Computed values

We ran r²SCAN on La$_5$Co$_3$ (P-1) and found that its bulk modulus is 37 GPa. When Sc$_2$Ir$_2$Zn (Immm) is calculated with r²SCAN, the bulk modulus is 150 GPa.